CdCs$_2$ClI$_3$ [No. 71]
functional: PET-OMat-S (machine-learned potential)
lowest optical phonon at the zone centre (negative if imaginary): 22.02 cm⁻¹

alpha-tin(II) sulfide, -2% [001] uniaxial strain
functional: r²SCAN
lowest optical phonon at the zone centre (negative if imaginary): 37.55 cm⁻¹
mean lattice thermal conductivity at 300 K: 2.583 W/(m K)
mean lattice thermal conductivity at 300 K with a single isotope of each element: 2.644 W/(m K)
experimental value: unstrained SnS (Pnma): thermal conductivity 3.03 W/(m K) (single crystal, 298 K, lattice part, before Se alloying)

CoKO$_2$ [No. 129], +2% (001) biaxial strain
functional: PET-OMat-S (machine-learned potential)
remark: not the ground state
lowest optical phonon at the zone centre (negative if imaginary): 113.2 cm⁻¹

MgAu$_2$SiO$_4$ [No. 12]
functional: MACE-MPA-0+D3(BJ) (machine-learned potential)
lowest optical phonon at the zone centre (negative if imaginary): 66.16 cm⁻¹

Hf$_2$YN$_3$ [No. 164], +2% [0001] uniaxial strain
functional: PBEsol
lowest optical phonon at the zone centre (negative if imaginary): 99.38 cm⁻¹

L12 Ni$_3$Cr [No. 221]
functional: MACE-MPA-0 (machine-learned potential)
lowest optical phonon at the zone centre (negative if imaginary): 180.5 cm⁻¹

AuAsTe$_4$ [No. 12], external pressure of 4.5 GPa
functional: r²SCAN
lowest optical phonon at the zone centre (negative if imaginary): 54.52 cm⁻¹

Ge5C [P21], +4.5% uniaxial strain along [010]
functional: PBEsol
lowest optical phonon at the zone centre (negative if imaginary): 51.60 cm⁻¹

LiScC [F-43m], +2% uniaxial strain along [111]
functional: PBEsol
lowest optical phonon at the zone centre (negative if imaginary): 456.4 cm⁻¹

Al$_3$In$_4$As$_2$Sb$_5$ [No. 160], +2% [0001] uniaxial strain
functional: r²SCAN
lowest optical phonon at the zone centre (negative if imaginary): 24.22 cm⁻¹

15R-SiC [R3m], -0.8% uniaxial strain along [11-20]
functional: HSE06
lowest optical phonon at the zone centre (negative if imaginary): 168.9 cm⁻¹

C2H2N2S2 [Pbca], at 4.5 GPa
functional: r2SCAN+D3(BJ)
lowest optical phonon at the zone centre (negative if imaginary): 48.77 cm⁻¹